DFT results

Calculations on Cu4SnGeTe6 (Cm) (-1% uniaxial strain along [010]) with DFT-r2SCAN yield a near-Fermi-level density of states (DOS, window half-width ≈ 0.4 eV) of 0.185 states/eV per atom, an energy difference ΔE with respect to the unstrained lattice of 0.666 meV/atom and a σ$_{uniaxial}$ (tensile > 0) of -0.716 GPa.